{"formula": "Mg3MoO6", "sg": "R-3", "case": "mobile electrons", "xc": "r2SCAN with spin–orbit coupling", "thermoelectric power (TEP) at 600 K with doping of 1e+18 per cubic centimetre [μV/K]": -822, "thermoelectric power (TEP) at 600 K with doping of 1e+19 per cubic centimetre [μV/K]": -624, "thermoelectric power (TEP) at 600 K with doping of 1e+20 per cubic centimetre [μV/K]": -426, "thermoelectric power (TEP) at 600 K with doping of 1e+21 per cubic centimetre [μV/K]": -229}